{"compound": "Al2 Fe1 Ir1", "space_group": "Fm-3m", "system": "193Ir Mössbauer spectrum", "method": "DFT-r2SCAN", "δ(Ir) relative to metallic Ir [mm/s]": 0.45}
{"compound": "Ir1 Si3 Sr1", "space_group": "I4mm", "system": "193Ir Mössbauer spectrum", "method": "DFT-r2SCAN", "δ(Ir) relative to metallic Ir [mm/s]": 0.79}
{"compound": "Cd1 Ir1 O6 Sr3", "space_group": "R-3c", "system": "193Ir Mössbauer spectrum", "method": "DFT-r2SCAN", "δ(Ir) relative to metallic Ir [mm/s]": -0.85}
{"compound": "IrPt5", "space_group": "Cmmm", "system": "193Ir Mössbauer spectrum", "method": "DFT-r2SCAN", "δ(Ir) relative to metallic Ir [mm/s]": -0.71}
{"compound": "Ge4 In2 Ir4 Sr1", "space_group": "I-42m", "system": "193Ir Mössbauer spectrum", "method": "DFT-r2SCAN", "δ(Ir) relative to metallic Ir [mm/s]": -0.36}
{"compound": "La5Ir2Pt", "space_group": "Cmcm", "system": "193Ir Mössbauer spectrum", "method": "DFT-r2SCAN", "δ(Ir) relative to metallic Ir [mm/s]": 3.68}
{"compound": "Ir2 La2 Ti1 Zr1", "space_group": "Ibam", "system": "193Ir Mössbauer spectrum", "method": "DFT-r2SCAN", "δ(Ir) relative to metallic Ir [mm/s]": 2.65}
{"compound": "In3 Ir1 Rh2 Y3", "space_group": "P-62m", "system": "193Ir Mössbauer spectrum", "method": "DFT-r2SCAN", "δ(Ir) relative to metallic Ir [mm/s]": 0.54}